## TbCoSi in P4/nmm
DFT (r2SCAN) results
TN (without 4f moments): 68 K
magnetic ordering temperature in the mean-field approximation with 4f moments omitted: 97 K
magnon band width: 409 meV
fastest spin-wave speed: 94 km s⁻¹
minimum magnon velocity v_min: 64 km s⁻¹